Calculated properties

- Ba2CuO2Br [R-3m], hole transport: HSE06 + spin-orbit coupling (remark: The holes are so heavy that they may hop rather than move in bands, which the calculation assumes) Seebeck coefficient (1e+18 cm⁻³ doping, 900 K) 875 uV/K, Seebeck coefficient (1e+19 cm⁻³ doping, 900 K) 677 uV/K, Seebeck coefficient (1e+20 cm⁻³ doping, 900 K) 478 uV/K, Seebeck coefficient (1e+21 cm⁻³ doping, 900 K) 278 uV/K
- MnGe [P213]: PBEsol+DMFT at 600 K with a fixed double counting magnetic-ion contribution to the states at the poorer edge of the DMFT gap (0 if there is no gap or a wide band sets it) 0.00 %, average long-lived magnetic moment of the Mn atoms from DMFT 2.16 μB
- Ba4AuIn3 [P4/mmm]: DFT (r2SCAN) worst-axis resistivity scaling figure of merit ρ_0 × λ 47.2 ×10⁻¹⁶ Ω m²
- FeNi5 [P4/mmm], (110) surface, 10.4 Å film: SOGGA work function Φ 4.85 eV
- TiNb2O7 [Cm]: DFT (r2SCAN) mean net atomic charge of Ti from Bader analysis 2.34 e, mean net atomic charge of Nb from Bader analysis 2.91 e, mean net atomic charge of O from Bader analysis -1.16 e
- RuP2O7 [P-1]: DFT (r2SCAN) ratio of bulk to shear moduli (K/G) 1.67, v_l 5.85 km/s, S-wave velocity V_S 3.38 km/s, mean sound velocity v_m 3.75 km/s, Debye characteristic temperature 480 K, glass limit of κ_lat 1.3 W/m·K
- zinc blende BeS [F-43m], hole transport: PBEsol on HSE06 bands + spin-orbit coupling (remark: The power factor isn't converged with the carriers' mesh of wavevectors) DOS effective mass including valley degeneracy at 300 K 1.4 mₑ, effective density of states (300 K) 4.0 ×10¹⁹ per cm³, modeled Seebeck coefficient at a carrier concentration of 1 × 10¹⁸ cm⁻³ and 300 K 490 uV/K, modeled maximum power factor at 300 K 29 μW/(cm K²), electronic part of the relative permittivity (ε_el) 4.80, ε_s 6.8
- K2Cd(O2)(SeO4)2 [P-1]: DFT (r2SCAN) E_hull 17 meV atom⁻¹, cohesive energy 3.52 eV/atom, crystallographic density D_x 3.49 g cm⁻³